DFT results

compound, space group, experiment, functional, remark, computed band gap [eV]
tetragonal CuAgAl2Se4 (copper silver aluminum selenide), I-4, -, DD-PBE0, -, 1.96
orthorhombic La-Y-Sn compound LaY2Sn, Cmcm, -, r²SCAN, -, 0.00
orthorhombic ordered Hf0.5Ti0.5Ge2, F222, -, r²SCAN, -, 0.00
Cr8Ni, I4/mmm, -, BLYP, -, 0.00
trigonal Al3P2As, P3m1, -, MGGAC, -, 2.17
triclinic NSe2O, P-1, -, r2SCAN+rVV10, -, 1.05
monoclinic Sm2Mn3Sb4S12, C2/m, optical gap = 1.5 eV, r2SCAN0, 4f levels left out, 2.72
cubic Sr4SiAs4, P-43n, -, HSE06, -, 1.73
tetragonal Ba2CrWO6 (barium chromium tungsten oxide), I4/mmm, -, HSE06, -, 1.71
tetragonal CaMgPb2P4 (calcium magnesium lead phosphide), I-42m, -, r²SCAN, -, 0.00
tetragonal Sr3AgO4 (strontium silver oxide), P4/mmm, -, HSE06, -, 0.00
orthorhombic Bi(HSeO3)(SeO3), Cmc2_1, -, HSE06, -, 5.08